Computed values

magnesium manganite (MgMn2O4) (space group No. 74)
functional: r2SCAN+U
a-axis hole effective mass: 0.74 m_e
m_h* along c: 1.1 m_e
hole mass along the b-axis: 4.1 m_e

Cd2TeS (space group I-42d)
functional: r2SCAN+rVV10
effective hole mass parallel to the ab plane: 0.94 m_e
m_h* along c: 0.46 m_e

Cl18La5Na3 (space group No. 174)
functional: r2SCAN+rVV10
effective hole mass parallel to the ab plane: 11 m_e
m_h* along c: 5.3 m_e

Ba2La3Cu2CmO10 (space group No. 38)
functional: r²SCAN
a-axis hole effective mass: 4.5 m_e
hole mass along the b-axis: 6.0 m_e
m_h* along c: 21 m_e

K2O6Sc2Sn (space group No. 12)
functional: r²SCAN
hole mass along the b-axis: 2.5 m_e
hole mass 17° off the a-axis: 2.8 m_e
hole effective mass at 17 degrees from the direction perpendicular to the ab plane: 9.0 m_e

yttrium oxybromide (YOBr) (space group No. 129)
functional: r2SCAN+rVV10
effective hole mass parallel to the ab plane: 2.3 m_e
m_h* along c: 1.1 m_e

F5O7V6 (space group No. 1)
functional: r2SCAN+U
effective hole mass along a direction tilted 15° from the normal to the b–c plane: 2.0 m_e
hole mass m_h at 15 degrees from [01−1]: 9.1 m_e
hole mass m_h at 12 degrees from [011]: 20 m_e

C6H14N8O2 (space group C2/c)
functional: r2SCAN+rVV10
hole mass along the b-axis: 5.6 m_e
effective hole mass along a direction tilted 17° from the normal to the b–c plane: 13 m_e
m_h* (17° from c): 20 m_e

Na[B(OH)3][B3O3F2(OH)2] (space group P-1)
functional: r²SCAN
hole mass 7° off the a-axis: 7.2 m_e
hole effective mass at 15° from the b axis: 17 m_e
hole effective mass at 16 degrees from the direction perpendicular to the ab plane: 37 m_e

CrO6Sr2W (space group No. 14)
functional: r2SCAN+U
hole effective mass at 3 degrees from the direction perpendicular to the ab plane: 2.0 m_e
hole mass along the b-axis: 5.5 m_e
hole mass 3° off the a-axis: 5.8 m_e

MgNaO7P2Rb (space group No. 36)
functional: r²SCAN
a-axis hole effective mass: 1.3 m_e

CsTlO2 (space group R-3m)
functional: r²SCAN
effective hole mass parallel to the ab plane: 2.2 m_e
m_h* along c: 2.0 m_e

HoSI (space group Pmmn)
functional: r2SCAN+rVV10
a-axis hole effective mass: 0.74 m_e
m_h* along c: 0.79 m_e
hole mass along the b-axis: 1.3 m_e

Al2O7Sb2Tl2 (space group No. 164)
functional: r²SCAN
effective hole mass parallel to the ab plane: 8.5 m_e
m_h* along c: 7.5 m_e

Ac2NiO8Os (space group No. 2)
functional: r2SCAN+U
hole effective mass at 7 degrees from the direction perpendicular to the ab plane: 1.0 m_e
hole mass m_h at 7 degrees from [1−10]: 2.5 m_e
hole mass m_h at 11 degrees from [110]: 4.7 m_e

Br6K2SnTl2 (space group No. 12)
functional: r2SCAN+rVV10
effective hole mass m_h parallel to [101]: 0.67 m_e
hole mass along the b-axis: 4.6 m_e
hole mass m_h at 2 degrees from [10−1]: 33 m_e

Sc2Se2Te (space group No. 71)
functional: r2SCAN+rVV10
a-axis hole effective mass: 0.15 m_e
m_h* along c: 0.46 m_e
hole mass along the b-axis: 0.55 m_e

Cs3NdSm2Te6 (space group No. 12)
functional: r2SCAN+rVV10
hole mass along the b-axis: 0.39 m_e
a-axis hole effective mass: 0.39 m_e
effective mass of holes along c*: 2.5 m_e

K2O7Pb2Ti2 (space group No. 147)
functional: r²SCAN
effective hole mass parallel to the ab plane: 1.4 m_e
m_h* along c: 1.4 m_e

Ba3GeO (space group Imma)
functional: r2SCAN+rVV10
m_h* along c: 0.13 m_e
a-axis hole effective mass: 0.41 m_e
hole mass along the b-axis: 0.87 m_e

Li2P2Se6 (space group No. 12)
functional: r²SCAN
hole effective mass at 12 degrees from the direction perpendicular to the ab plane: 0.59 m_e
hole mass along the b-axis: 0.95 m_e
hole mass 12° off the a-axis: 1.9 m_e

GeK2Li2O4 (space group No. 2)
functional: r²SCAN
hole mass m_h at 11 degrees from [11−1]: 2.8 m_e
hole mass m_h at 20 degrees from [1−11]: 8.0 m_e

O8Os2Rb3Tl (space group No. 164)
functional: r²SCAN
effective hole mass parallel to the ab plane: 26 m_e
m_h* along c: 35 m_e

ordered K1.5Na0.5ZrTe3 (space group No. 12)
functional: r2SCAN+rVV10
a-axis hole effective mass: 0.30 m_e
hole mass along the b-axis: 0.53 m_e
effective mass of holes along c*: 3.0 m_e